Calculations on filled skutterudite SrRu₄As₁₂ with r2SCAN meta-GGA yield an arsenic electric field gradient (EFG) asymmetry parameter of 0.56, an absolute value of the nuclear quadrupole coupling constant of arsenic of 99.7 MHz and a highest NQR transition frequency for As of 52.4 MHz.
With r2SCAN meta-GGA, we obtain for Cr₂CoPt₉ intermetallic (space group P4/mmm, no. 123) a cobalt electric field gradient (EFG) asymmetry parameter of 0.00.
Calculations on CoRuIr₂ intermetallic (space group I4/mmm, no. 139) with r2SCAN meta-GGA yield a cobalt electric field gradient (EFG) asymmetry parameter of 0.00, a principal EFG component Vzz at the Ru site of -1.01 ×10²¹ V/m² and a ruthenium electric field gradient (EFG) asymmetry parameter of 0.00.
With r²SCAN+rVV10, we obtain for SnSb₆Te₁₀ (space group R3̄m, no. 166) a tin electric field gradient (EFG) asymmetry parameter of 0.00.
Calculations on lanthanum chromium titanium oxide (LaCr₃Ti₄O₁₂) (space group Im3̄, no. 204) with r²SCAN+U yield a titanium electric field gradient (EFG) asymmetry parameter of 0.00, an absolute value of the nuclear quadrupole coupling constant of titanium of 16.2 MHz, a highest NQR transition frequency for Ti of 3.46 MHz, a principal EFG component Vzz at the O site of -1.62 ×10²¹ V/m², an oxygen electric field gradient (EFG) asymmetry parameter of 0.21 and an absolute value of the nuclear quadrupole coupling constant of oxygen of 1.00 MHz.
With r2SCAN meta-GGA, we obtain for La₄Ag₂ZnAl intermetallic (space group R3̄m, no. 166) an aluminum electric field gradient (EFG) asymmetry parameter of 0.00, an absolute value of the nuclear quadrupole coupling constant of aluminum of 1.31 MHz and a highest NQR transition frequency for Al of 0.393 MHz.
With r2SCAN meta-GGA, we obtain for actinium platinum aluminum germanide (AcPtAl₂Ge) (space group I4mm, no. 107) a germanium electric field gradient (EFG) asymmetry parameter of 0.00.
With r2SCAN meta-GGA, we obtain for strontium gold scandium oxide (SrAu₃Sc₄O₁₂) (space group Im3̄, no. 204) an oxygen electric field gradient (EFG) asymmetry parameter of 0.03, an absolute value of the nuclear quadrupole coupling constant of oxygen of 7.17 MHz and a highest NQR transition frequency for O of 2.15 MHz.
Calculations on europium-151 Mössbauer spectra of Eu₂Mn₅Al₁₂ intermetallic (space group R3̄m, no. 166) with r2SCAN meta-GGA yield a europium electric field gradient (EFG) asymmetry parameter of 0.00.
Calculations on Ca₃Pt₆SiB₂ (space group R3̄m, no. 166) with r2SCAN meta-GGA yield a boron electric field gradient (EFG) asymmetry parameter of 0.00.
With r2SCAN meta-GGA, we obtain for HfRuPtGa intermetallic (space group I4̄m2, no. 119) a hafnium electric field gradient (EFG) asymmetry parameter of 0.00, a principal EFG component Vzz at the Ru site of 4.05 ×10²¹ V/m² and a ruthenium electric field gradient (EFG) asymmetry parameter of 0.00.
With r²SCAN+rVV10, we obtain for ordered Cs₀.₅Li₀.₅BCl₄ (space group R3̄, no. 148) a boron electric field gradient (EFG) asymmetry parameter of 0.00, an absolute value of the nuclear quadrupole coupling constant of boron of 0.079 MHz and a highest NQR transition frequency for B of 0.039 MHz.
With r2SCAN meta-GGA, we obtain for barium calcium rhodium oxide (Ba₂CaRhO₆) (space group Fm3̄m, no. 225) a rhodium electric field gradient (EFG) asymmetry parameter of 0.00, a principal EFG component Vzz at the O site of 6.76 ×10²¹ V/m², an oxygen electric field gradient (EFG) asymmetry parameter of 0.00, an absolute value of the nuclear quadrupole coupling constant of oxygen of 4.18 MHz and a highest NQR transition frequency for O of 1.25 MHz.
Calculations on Cs2LiEuI6 (space group Fm-3m) with r²SCAN+rVV10 yield an iodine electric field gradient (EFG) asymmetry parameter of 0.17, an absolute value of the nuclear quadrupole coupling constant of iodine of 199 MHz and a highest NQR transition frequency for I of 59.4 MHz.
With r2SCAN meta-GGA, we obtain for HfPd₅Pt₆ intermetallic (space group P2/m, no. 10) a hafnium electric field gradient (EFG) asymmetry parameter of 0.96.
Calculations on ReIr₃ intermetallic (space group P6₃/mmc, no. 194) with r2SCAN meta-GGA yield a rhenium electric field gradient (EFG) asymmetry parameter of 0.00.
With r2SCAN meta-GGA, we obtain for Ca₃La₂Au₂ intermetallic (space group C2/m, no. 12) a lanthanum electric field gradient (EFG) asymmetry parameter of 0.79, an absolute value of the nuclear quadrupole coupling constant of lanthanum of 29.5 MHz and a highest NQR transition frequency for La of 5.89 MHz.
With r2SCAN meta-GGA, we obtain for RhIrPt (space group P4/nmm) a rhodium electric field gradient (EFG) asymmetry parameter of 0.00.
With r2SCAN meta-GGA, we obtain for RhIr intermetallic (space group R3̄m, no. 166) a rhodium electric field gradient (EFG) asymmetry parameter of 0.00.
With r2SCAN meta-GGA, we obtain for MoRhPdPt intermetallic (space group P4mm, no. 99) a molybdenum electric field gradient (EFG) asymmetry parameter of 0.00, a principal EFG component Vzz at the Rh site of 3.47 ×10²¹ V/m² and a rhodium electric field gradient (EFG) asymmetry parameter of 0.00.
With r2SCAN meta-GGA, we obtain for Pt₂NbAl intermetallic (space group P4/mmm, no. 123) a niobium electric field gradient (EFG) asymmetry parameter of 0.00, a principal EFG component Vzz at the Al site of -0.07 ×10²¹ V/m² and an aluminum electric field gradient (EFG) asymmetry parameter of 0.00.
With r2SCAN meta-GGA, we obtain for Ba4LaSn3O12 (space group Im-3m) a tin electric field gradient (EFG) asymmetry parameter of 0.00.